C8H12FNO4S [P-1]
functional: r²SCAN+rVV10
electrons per atom (filled shells, C 2p): 2.8
band centre from the valence band top (filled shells, C 2p): -4.85 eV
electrons per atom (filled shells, H 1s): 0.6
band centre from the valence band top (filled shells, H 1s): -5.43 eV
electrons per atom (filled shells, O 2p): 4.8
band centre from the valence band top (filled shells, O 2p): -3.64 eV

intermetallic SrPtAl3 [Pnma, No. 62]
functional: DFT-r2SCAN
electrons per atom (filled shells, Pt 5d): 9.1
band centre from the Fermi level (filled shells, Pt 5d): -4.41 eV
electrons per atom (filled shells, Al 3p): 2.3
band centre from the Fermi level (filled shells, Al 3p): -3.06 eV

intermetallic DyAu3Al7 [R-3c, No. 167]
functional: DFT-r2SCAN
electrons per atom (filled shells, Dy 5d): 2.3
band centre from the Fermi level (filled shells, Dy 5d): -2.54 eV
electrons per atom (filled shells, Au 5d): 9.5
band centre from the Fermi level (filled shells, Au 5d): -6.16 eV
electrons per atom (filled shells, Al 3p): 2.3
band centre from the Fermi level (filled shells, Al 3p): -3.86 eV

SrMg2VF8 (strontium magnesium vanadium fluoride) [Cmmm, No. 65]
functional: r²SCAN+U
electrons per atom (filled shells, V 3d): 3.4
band centre from the valence band top (filled shells, V 3d): -0.75 eV
electrons per atom (filled shells, F 2p): 5.8
band centre from the valence band top (filled shells, F 2p): -5.99 eV

LaRhGe2 (lanthanum rhodium germanide) [Cmcm, No. 63]
functional: DFT-r2SCAN
electrons per atom (filled shells, Ge 4s): 1.4
band centre from the Fermi level (filled shells, Ge 4s): -8.84 eV
electrons per atom (filled shells, Ge 4p): 2.7
band centre from the Fermi level (filled shells, Ge 4p): -3.01 eV

ScMn6Sn4Ge2 (scandium manganese tin germanide) [P6/mmm, No. 191]
functional: DFT-r2SCAN
electrons per atom (filled shells, Sc 3d): 1.9
band centre from the Fermi level (filled shells, Sc 3d): -1.98 eV
electrons per atom (filled shells, Mn 3d): 5.8
band centre from the Fermi level (filled shells, Mn 3d): -2.71 eV
electrons per atom (filled shells, Sn 5s): 1.5
band centre from the Fermi level (filled shells, Sn 5s): -7.63 eV

Cs2SrU2O7 [I4/mmm]
functional: r²SCAN+U
electrons per atom (filled shells, O 2p): 4.8
band centre from the valence band top (filled shells, O 2p): -2.88 eV

HfV6Ga6 [Immm]
functional: DFT-r2SCAN
electrons per atom (filled shells, Ga 4p): 2.3
band centre from the Fermi level (filled shells, Ga 4p): -2.71 eV